With PBEsol+DMFT at 600 K with a fixed double counting, paramagnetic, we obtain for Ti5As3 [P63/mcm, no. 193] a DMFT spectral gap in the paramagnetic state of 0.0 eV, a ratio of the DMFT effective mass to the band mass of 1.30, a γ_DMFT per f.u. of 32.1 mJ/(mol K²), a highest DMFT-calculated instantaneous local moment along the quantization axis of 1.66 μ_B and a maximum single-axis long-lived local moment of the paramagnetic phase from DMFT of 0.30 μ_B.

With r²SCAN+DMFT at 600 K with a fixed double counting, paramagnetic, we obtain for MnSc4 [C2/m, no. 12] (double counting: fixed, bands: r2scan, kelvin: 600) a DMFT spectral gap in the paramagnetic state of 0.0 eV and a highest DMFT-calculated instantaneous local moment along the quantization axis of 2.55 μ_B.

Calculations on Pd3Ni2 [C2/c, no. 15] (j: 0.1, double counting: fixed, bands: pbesol, kelvin: 600) with PBEsol+DMFT at 600 K with J = 0.1 eV and a fixed double counting, paramagnetic yield a DMFT spectral gap in the paramagnetic state of 0.0 eV, a maximum single-axis long-lived local moment of the paramagnetic phase from DMFT of 0.71 μ_B and a highest DMFT-calculated instantaneous local moment along the quantization axis of 1.03 μ_B.

When Ni2BaP2 (I4/mmm) is measured, the band gap is 0 eV (122 type, a metal, no gap). With PBEsol+DMFT at 600 K with a fixed double counting, paramagnetic, we obtain for Ni2BaP2 [I4/mmm, no. 139] a DMFT spectral gap in the paramagnetic state of 0.0 eV, a ratio of the DMFT effective mass to the band mass of 1.19, a γ_DMFT per f.u. of 9.0 mJ/(mol K²), a highest DMFT-calculated instantaneous local moment along the quantization axis of 1.01 μ_B and a maximum single-axis long-lived local moment of the paramagnetic phase from DMFT of 0.07 μ_B.